Computed values

At the HSE06 with spin-orbit coupling level, Hg3SeS2 in C2 shows a bandgap calculated using HSE06 with SOC of 1.53 eV.